First-principles data

Crystal, Space group, System, Theory, Calculated electronic band gap [eV]
Y3Si, "Cmcm, orthorhombic", -, r2SCAN, 0.00
Pb2SrHf2O7, "I4/mmm, tetragonal", -, HLE16, 3.69
C10H6O6, C2/c, at 6 GPa, DD-PBE0, 3.72
Co2Ag3Ni3, "Amm2, orthorhombic", -, HSE03, 0.00
Na2CuO2, "Immm, orthorhombic", -, r²SCAN+U, 1.52
SrMnIrAs2, "F222, orthorhombic", -, PBEsol+DMFT, 0.00
Li2Ta2SeS3, "P3m1, trigonal", under uniaxial strain of -1.5% in the [1-100] direction, PBEsol, 0.66
Cu2PS3, "Imm2, orthorhombic", -, r2SCAN, 0.00